First-principles data

We ran HSE06 on vanadium metal [Pm3̄n, #223] and found that its cell volume V is 106.2 Å³ and its number of atoms in the cell is 8.

We ran r²SCAN+rVV10 on La₂Ni₂I [P6₃/mmc, #194] and found that its unit-cell volume is 256.7 Å³ and its number of atoms in the cell is 10.

We ran r2SCAN on MnFeCo2Pt2Ni2 [P4/mmm] (remark: doubtful: it relaxed to a cell whose proportions differ from the given one's by over 8%) and found that its unit-cell volume is 200.8 Å³ and its number of formula units Z is 2.

When TiCo₂Zn [Fm3̄m, #225] is calculated with r2SCAN, the unit-cell volume (Z = 4) is 195.5 Å³ and the volume per atom is 12.22 Å³.